{"compound": "HfZrPb₂O₆", "space_group": "I4mm", "method": "PBEsol", "unit-cell volume [Å³]": 284.3, "number of formula units Z": 2}
{"compound": "Sr3La2As4", "space_group": "P21/c", "method": "r2SCAN", "unit cell volume (18 atoms) [Å³]": 538.0}